DFT results

Q: What does r²SCAN+D3(BJ) give for a neutral aluminum antisite on the copper site (Al_Cu) (next to 4 Al and 8 Pt) in AlCu2Pt4Ru (space group P4/mmm, no. 123) (32-atom supercell, referenced to the pure elements)?
A: The defect formation energy is -1.76 eV.

Q: What does r²SCAN+rVV10 give for HgAs2 (space group C2/m, no. 12)?
A: The mean atoms-in-molecules (AIM) charge on Hg is 0.09 e and the mean atoms-in-molecules (AIM) charge on As is -0.05 e.

Task: estimate the r²SCAN+U result for Np2KCl8 (space group P-1, no. 2).
Answer: magnetic moment per atom 0.64 Bohr magnetons per atom

Task: estimate the DFT (r2SCAN) result for Sn3RhCa (space group I4mm, no. 107).
Answer: Ca-3d N(E_F) per eV per Ca atom 0.22, Rh-4d N(E_F) per eV per Rh atom 0.37, Sn-5s N(E_F) per eV per Sn atom 0.066 and Sn-5p N(E_F) per eV per Sn atom 0.30

Q: What does r²SCAN+rVV10 give for CdCs4Sb2Cl12 (space group R-3m, no. 166)?
A: The incompressibility is 19 GPa.

Q: What does r²SCAN+U give for NiIr2O5 (space group Cc)?
A: The cell volume per atom is 10.7 Å³/atom.

Q: What does DFT (r2SCAN) give for Pd6YGe4 (space group P-6m2, no. 187)?
A: The unscreened plasma energy of the conduction electrons is 3.13 eV, the minimum unscreened ħω_p over polarizations is 2.99 eV, the lowest plasmon excitation energy is 16.60 eV, the solar absorptivity of the opaque material is 44 %, the daylight transmittance of a 10 nm film is 23 % and the hyperbolic bandwidth is 0.00 eV.

Task: estimate the DFT (r2SCAN) result for Y8S7 (space group I4/mmm, no. 139).
Answer: calculated HOMO-LUMO energy gap ΔE_HL 0.000 eV

Task: estimate the DFT (r2SCAN) result for W0.76Zn0.24 amorphous alloy (remark: a learned potential made the glass; some cells are partly ordered).
Answer: vibrational specific heat (harmonic, T = 500 K) 0.158 J g⁻¹ K⁻¹ and vibrational specific heat (harmonic, T = 600 K) 0.158 J g⁻¹ K⁻¹

Task: estimate the DFT (r2SCAN) result for CrZn3 (space group I4/mmm).
Answer: product of resistivity and electron mean free path along the least favourable axis 34.5 ×10⁻¹⁶ Ω m²

Task: estimate the DFT (r2SCAN) result for Cu5Sc4Sr (space group P4/mmm, no. 123).
Answer: cell volume per atom 18.4 Å³/atom

Task: estimate the DFT (r2SCAN) result for SnCuCoTi (space group F-43m, no. 216).
Answer: energy above the convex hull 85 meV per atom, E_coh per atom 4.34 eV/atom, ρ 8.41 g/cm3 and DFT+SOC formation energy -0.193 eV/atom

Q: What does hybrid DFT (HSE06) give for hole transport in double perovskite DyBa2SbO6?
A: The Seebeck coefficient (1e+18 cm⁻³ doping, 300 K) is 745 μV/K, the Seebeck coefficient (1e+19 cm⁻³ doping, 300 K) is 547 μV/K, the Seebeck coefficient (1e+20 cm⁻³ doping, 300 K) is 350 μV/K and the Seebeck coefficient (1e+21 cm⁻³ doping, 300 K) is 162 μV/K.

Task: estimate the r²SCAN+rVV10 result for Im-3m Nb(111) on P63/mmc SrIn2P2(0001) (remark: this method failed a lab check: work of separation).
Answer: work of separation 2.46 J/m2

Q: What does r²SCAN+rVV10 give for KAcTe2 (space group P63/mmc)?
A: The energy above the convex hull is 14 meV per atom, the E_coh per atom is 4.19 eV/atom, the ρ is 5.27 g/cm3 and the DFT+SOC formation energy is -1.740 eV/atom.

Q: What does DFT (r2SCAN) give for MnCr5 (space group Cmmm, no. 65)?
A: The ΔH_f is 0.03 eV/atom.

Q: What does HSE06 + spin-orbit coupling give for hole transport in TiBaN2 (space group P4/nmm, no. 129)?
A: The Seebeck coefficient (1e+18 cm⁻³ doping, 900 K) is 768 μV/K, the Seebeck coefficient (1e+19 cm⁻³ doping, 900 K) is 570 μV/K, the Seebeck coefficient (1e+20 cm⁻³ doping, 900 K) is 372 μV/K and the Seebeck coefficient (1e+21 cm⁻³ doping, 900 K) is 177 μV/K.

Task: estimate the optB88-vdW result for GaTaHf (space group P4/nmm, no. 129) (remark: doubtful).
Answer: mean density of states in a window of roughly ±0.4 eV centred on E_F 0.713 states/eV per atom

Task: estimate the DFT (r2SCAN) result for InAu2La8 (space group C2/m, no. 12).
Answer: unscreened plasma energy of the conduction electrons 2.28 eV, minimum unscreened ħω_p over polarizations 1.81 eV, lowest plasmon excitation energy 10.78 eV, −Re(ε)/Im(ε) at a wavelength of 633 nm 0.48, solar absorptivity of the opaque material 34 % and daylight transmittance of a 10 nm film 23 %

Q: What does DFT (r2SCAN) give for Zn6Mg6Sr (space group Immm, no. 71)?
A: The energy of the highest-frequency phonon mode is 37 meV.

Q: What does DFT (LDA) give for Sc2SbSe (space group R-3m, no. 166)?
A: The lowest zone-center optical phonon frequency (negative if imaginary) is 150.0 cm^-1.

Q: What does r²SCAN+rVV10 give for W2C (space group R-3m, no. 166)?
A: The ΔH_f is 0.03 eV/atom.
In the lab, W2C (phase not stated) shows a formation enthalpy of -26 kJ/mol (298 K).

Q: What does r²SCAN+rVV10 give for the 119Sn Mössbauer spectrum of SnCrKSe4 (space group Pm, no. 6)?
A: The chemical isomer shift of tin relative to SnO2 or CaSnO3 is 1.43 mm/s, the electric quadrupole splitting at the tin nucleus is 0.10 mm/s, the Sn-site V_zz is -1.16 ×10²¹ V/m² and the EFG asymmetry parameter η at the Sn site is 0.05.

Q: What does r²SCAN+rVV10 give for FeH6P3O6 (space group R-3, no. 148)?
A: The calculated E_g^dir is 2.25 eV.